Crystal & Space group & Functional & Surface energy γ [J/m²] \\
\hline
MgInBr$_{3}$(103) slab & Pnma, #62 & r2SCAN+rVV10 & 0.2 \\